Computed values

BaAg2SnF8 [P2/m]
functional: DFT-r2SCAN
vib. entropy (50 K): 60 J/(mol K)
vib. entropy (100 K): 148 J/(mol K)
vib. entropy (200 K): 288 J/(mol K)
vib. entropy (298 K): 389 J/(mol K)
vib. entropy (600 K): 584 J/(mol K)
vib. entropy (1000 K): 734 J/(mol K)

Sr2DySbO6 [P21/c]
functional: DFT-r2SCAN
isochoric heat capacity CV at T = 50 K: 41 J/(mol K)
isochoric heat capacity CV at T = 100 K: 100 J/(mol K)
isochoric heat capacity CV at T = 200 K: 168 J/(mol K)
isochoric heat capacity CV at T = 298 K: 202 J/(mol K)
isochoric heat capacity CV at T = 600 K: 235 J/(mol K)
isochoric heat capacity CV at T = 1000 K: 244 J/(mol K)

ordered Zr₀.₅Ti₀.₅N [#59]
functional: PET-OMAD-S (machine-learned potential)
lowest zone-centre optic mode frequency (negative when imaginary): 164.7 cm^-1
directionally averaged linear coefficient of thermal expansion (CTE) at room temperature: 7.346 ppm/K
Grüneisen γ(300 K): 1.806
isobaric heat capacity Cp at room temperature: 38.94 J/(mol K)
entropy at 298.15 K: 35.88 J/(mol K)

hafnium tantalum boride (HfTa₄B₆) [#65]
functional: DFT-r2SCAN
ΔE_hull: 12 meV atom⁻¹
cohesive energy of the solid: 7.77 eV atom⁻¹
total DOS at the Fermi energy: 0.15 per eV per atom
band value of the electronic specific heat coefficient: 3.8 mJ/(mol K²)
ρ_calc: 13.46 g/cm3
formation energy with SOC: -0.927 eV atom⁻¹

TiNiAl5 [P4/mmm]
functional: DFT-r2SCAN
ΔE_hull: 34 meV atom⁻¹
cohesive energy of the solid: 4.35 eV atom⁻¹
total DOS at the Fermi energy: 0.42 per eV per atom
band value of the electronic specific heat coefficient: 6.93 mJ/(mol K²)
ρ_calc: 3.77 g/cm3

Sr-Ca-Ag compound Sr₄CaAg₂ [#11]
functional: DFT-r2SCAN
ΔE_hull: 66 meV atom⁻¹
cohesive energy of the solid: 2.25 eV atom⁻¹
total DOS at the Fermi energy: 0.86 per eV per atom
band value of the electronic specific heat coefficient: 14.21 mJ/(mol K²)
ρ_calc: 3.64 g/cm3

Fe-Mn-Ga compound Fe₂MnGa [#139]
functional: DFT-r2SCAN
ΔE_hull: 88 meV atom⁻¹
cohesive energy of the solid: 3.90 eV atom⁻¹
total DOS at the Fermi energy: 0.84 per eV per atom
band value of the electronic specific heat coefficient: 7.88 mJ/(mol K²)
ρ_calc: 7.69 g/cm3

Ta-Ti-Co-Al compound TaTiCo₃Al₃ [#25]
functional: PBEsol+DMFT
Sommerfeld coefficient: 15.744 mJ/(mol K²)

a-SiC₂.₃₃₃ (ρ = 2.154 g/cm³)
functional: r2SCAN+rVV10
remark: a learned potential made the glass
vibrational contribution to the entropy at room temperature: 1.24 k_B per atom
phonon zero-point energy: 124 meV atom⁻¹

LiMn2S4 [P2/m]
functional: DFT-r2SCAN
ΔE_hull: 24 meV atom⁻¹
cohesive energy of the solid: 3.81 eV atom⁻¹
total DOS at the Fermi energy: 0.21 per eV per atom
band value of the electronic specific heat coefficient: 3.50 mJ/(mol K²)
ρ_calc: 3.22 g/cm3

Lu2PdAg [P4/mmm], on the lattice of Y2PdAg
functional: PBEsol+DMFT
Sommerfeld coefficient: 5.624 mJ/(mol K²)

L12 Pd3Sn [Pm-3m]
functional: PBEsol+DMFT
Sommerfeld coefficient: 1.560 mJ/(mol K²)

CoPd2Se6 [C2/m]
functional: r2SCAN+rVV10
ΔE_hull: 52 meV atom⁻¹
cohesive energy of the solid: 3.63 eV atom⁻¹
total DOS at the Fermi energy: 0.27 per eV per atom
band value of the electronic specific heat coefficient: 5.67 mJ/(mol K²)
ρ_calc: 6.62 g/cm3

Ca-Pt-Ag-Zn compound Ca₂Pt₃AgZn₄ [#115]
functional: DFT-r2SCAN
ΔE_hull: 47 meV atom⁻¹
cohesive energy of the solid: 3.65 eV atom⁻¹
total DOS at the Fermi energy: 0.34 per eV per atom
band value of the electronic specific heat coefficient: 8.1 mJ/(mol K²)
ρ_calc: 9.21 g/cm3
formation energy with SOC: -0.625 eV atom⁻¹

Al3Si [Pm-3m]
functional: r2SCAN+rVV10, quasi-harmonic to first order, at constant pressure, with the electrons' part, if any
heat capacity at constant pressure at room temperature (r2SCAN): 96.8 J/(mol K)

CaCr2O4 [Pnma]
functional: r2SCAN+U
isochoric heat capacity CV at T = 50 K: 6.3 J/(mol K)
isochoric heat capacity CV at T = 100 K: 35.0 J/(mol K)
isochoric heat capacity CV at T = 200 K: 95.2 J/(mol K)
isochoric heat capacity CV at T = 298 K: 128.8 J/(mol K)
isochoric heat capacity CV at T = 600 K: 161.0 J/(mol K)
isochoric heat capacity CV at T = 1000 K: 169.4 J/(mol K)
expt.: CaCr2O4 (phase not stated): heat capacity 146.65 J/(mol K) (298 K)

Ru-Co-Zn compound RuCo₆Zn [#123]
functional: PBEsol+DMFT
Sommerfeld coefficient: 65.584 mJ/(mol K²)

Rh-Zn-In compound Rh₃Zn₂In₂ [#12]
functional: DFT-r2SCAN
ΔE_hull: 102 meV atom⁻¹
cohesive energy of the solid: 3.82 eV atom⁻¹
total DOS at the Fermi energy: 0.42 per eV per atom
band value of the electronic specific heat coefficient: 7.00 mJ/(mol K²)
ρ_calc: 9.94 g/cm3

Co2InS2 [I4/mmm]
functional: PBEsol+DMFT
Sommerfeld coefficient: 28.280 mJ/(mol K²)

titanium zirconium bismuth antimonide (Ti₂Zr₂BiSb) [#63]
functional: PBEsol+DMFT
Sommerfeld coefficient: 20.808 mJ/(mol K²)

Y-Au-Zn compound YAuZn₁₁ [#12]
functional: DFT-r2SCAN
ΔE_hull: 21 meV atom⁻¹
cohesive energy of the solid: 2.06 eV atom⁻¹
total DOS at the Fermi energy: 0.25 per eV per atom
band value of the electronic specific heat coefficient: 7.7 mJ/(mol K²)
ρ_calc: 8.28 g/cm3
formation energy with SOC: -0.243 eV atom⁻¹

cesium protactinium neptunium selenide (Cs₂Pa₂NpSe₆) [#12]
functional: r2SCAN+rVV10
ΔE_hull: 38 meV atom⁻¹
cohesive energy of the solid: 4.97 eV atom⁻¹
total DOS at the Fermi energy: 0.28 per eV per atom
band value of the electronic specific heat coefficient: 7.2 mJ/(mol K²)
ρ_calc: 6.01 g/cm3
formation energy with SOC: -1.638 eV atom⁻¹

rubidium nickel arsenide (RbNi₄As₃) [#123]
functional: DFT-r2SCAN
ΔE_hull: 32 meV atom⁻¹
cohesive energy of the solid: 3.85 eV atom⁻¹
total DOS at the Fermi energy: 0.61 per eV per atom
band value of the electronic specific heat coefficient: 11.44 mJ/(mol K²)
ρ_calc: 6.27 g/cm3

BaGeN₂ [#61]
functional: r2SCAN, harmonic
edge wavenumber ratio ν_high/ν_low for the first gap in the r2SCAN lattice vibration spectrum (1 in the absence of a gap): 1.24
zero-point energy EZP from r2SCAN phonons: 60.6 meV atom⁻¹
vib. entropy (298 K, r2SCAN): 97.2 J/(mol K)

Ti-Nb-Al compound Ti₂NbAl₅ [#139]
functional: PBEsol+DMFT at 600 K with a fixed double counting
proportion of states on the magnetic ions at the poorer edge of the DMFT band gap, defined as 0 if the gap is absent or set by a broad band: 0.00 %
electronic heat capacity coefficient by DMFT: 14.96 mJ/(mol K²)

Rh-Ag compound RhAg₈ [#139]
functional: DFT-r2SCAN
ΔE_hull: 76 meV atom⁻¹
cohesive energy of the solid: 3.08 eV atom⁻¹
total DOS at the Fermi energy: 0.35 per eV per atom
band value of the electronic specific heat coefficient: 7.47 mJ/(mol K²)
ρ_calc: 10.59 g/cm3

Y6ZnAl5 [Cmmm]
functional: DFT-r2SCAN
ΔE_hull: 23 meV atom⁻¹
cohesive energy of the solid: 4.12 eV atom⁻¹
total DOS at the Fermi energy: 0.35 per eV per atom
band value of the electronic specific heat coefficient: 10.0 mJ/(mol K²)
ρ_calc: 4.36 g/cm3

CaCuTeF [#129]
functional: DFT-r2SCAN
isochoric heat capacity CV at T = 50 K: 34.8 J/(mol K)
isochoric heat capacity CV at T = 100 K: 66.4 J/(mol K)
isochoric heat capacity CV at T = 200 K: 88.4 J/(mol K)
isochoric heat capacity CV at T = 298 K: 94.4 J/(mol K)
isochoric heat capacity CV at T = 600 K: 98.4 J/(mol K)
isochoric heat capacity CV at T = 1000 K: 99.2 J/(mol K)

Ni-Bi compound NiBi₄ [#125], (100)-oriented surface, slab thickness = 6.5 Å
functional: PBEsol+DMFT
Sommerfeld coefficient: 8.195 mJ/(mol K²)

Ce-Mg-Ag compound CeMgAg [#189]
functional: DFT-r2SCAN
ΔE_hull: 0.0 meV atom⁻¹
cohesive energy of the solid: 3.05 eV atom⁻¹
total DOS at the Fermi energy: 0.87 per eV per atom
band value of the electronic specific heat coefficient: 6.15 mJ/(mol K²)
ρ_calc: 5.89 g/cm3

K₂Ti(IO₃)₆ [#148]
functional: DFT-r2SCAN
vib. entropy (50 K): 73 J/(mol K)
vib. entropy (100 K): 213 J/(mol K)
vib. entropy (200 K): 462 J/(mol K)
vib. entropy (298 K): 653 J/(mol K)
vib. entropy (600 K): 1061 J/(mol K)
vib. entropy (1000 K): 1388 J/(mol K)

a-GeSe (atomic ratio Ge:Se = 16:84)
functional: r2SCAN+rVV10
remark: a learned potential made the glass
vibrational contribution to the entropy at room temperature: 5.11 k_B per atom
phonon zero-point energy: 26.5 meV atom⁻¹